Computed values

With r2SCAN+rVV10, we obtain for a (1 0 0)-oriented surface of BaTeS3 in No. 62 (terminated by Te over 3 S, from the bulk band edges) a VBM depth below vacuum of 5.0 eV.
With DFT-r2SCAN, we obtain for a (0 0 1)-oriented surface of Sr2BN2I in No. 11 (terminated by SrNI over B, from the bulk band edges) a VBM depth below vacuum of 4.4 eV.
Calculations on a (1 0 -2)-oriented surface of angelellite (Fe4O11As2) with r2SCAN+U yield a VBM depth below vacuum of 7.3 eV.
Calculations on a (0 1 0)-oriented surface of CaSr2O3 in No. 70 with DFT-r2SCAN yield a VBM depth below vacuum of 3.9 eV.